Crystal & Symmetry & Method & Remark & Result \\
\hline
Cd$_2$Pd$_2$IrZr$_2$ & I4/mmm, No. 139 & DFT-r2SCAN & - & unit-cell volume 254.7 Å³; number of atoms in the cell 14 \\
SnPb3Se4 & Pm-3m & DFT-r2SCAN & - & unit-cell volume (Z = 1) 231.7 Å³; volume per atom 28.97 Å³ \\
SbScO$_3$ & R3m, No. 160 & DFT-PBEsol & - & unit-cell volume (hexagonal axes) 218.2 Å³; number of formula units Z 3 \\
Sn$_2$CoGe & Cmce, No. 64 & DFT-r2SCAN & - & unit-cell volume 607.4 Å³; number of atoms in the cell 32 \\
Ti$_2$Zr & I4/mmm, No. 139 & PET-OMAD-S (machine-learned potential) & - & unit-cell volume (Z = 2) 110.9 Å³ \\
B1-molybdenum mononitride & - & DFT-PBE & - & unit-cell volume (Z = 4) 81.59 Å³ \\
InScY$_2$N$_4$ & R-3m, No. 166 & DFT-PBE & - & unit-cell volume (hexagonal axes) 323.2 Å³; number of formula units Z 3 \\
WMoN2 & P-3m1 & DFT-PBEsol & - & unit-cell volume 39.56 Å³; number of formula units Z 1; volume per atom 9.889 Å³ \\
vanadium(II) selenide & Fm-3m, No. 225 & DFT-PBEsol & not the ground state & unit-cell volume 140.9 Å³; number of atoms in the cell 8 \\
CaAgCuSi2 & I-4m2 & AM05 & - & unit-cell volume 171.5 Å³; number of formula units Z 2 \\
ZnSiAsP & I212121 & DFT-HSE06 & - & unit-cell volume (16 atoms) 325.3 Å³ \\
Ti$_2$CaO$_4$ & Cmcm, No. 63 & r2SCAN+U & - & unit-cell volume 309.7 Å³; number of atoms in the cell 28 \\
SnNb & Cmcm, No. 63 & DFT-r2SCAN & - & unit-cell volume 162.5 Å³; number of formula units Z 4; volume per atom 20.31 Å³ \\
IrLaCa$_2$Ba & P4/mmm, No. 123 & r2SCAN+rVV10 & - & unit-cell volume 185.3 Å³; number of formula units Z 1 \\
Ga$_2$AgCuPt$_4$ & Cmmm, No. 65 & r2SCAN+D3(BJ)-ATM & - & unit-cell volume 232.8 Å³; number of formula units Z 2 \\
Hg$_2$Y & P6/mmm, No. 191 & DFT-r2SCAN & - & unit-cell volume 71.52 Å³; number of atoms in the cell 3; volume per atom 23.84 Å³ \\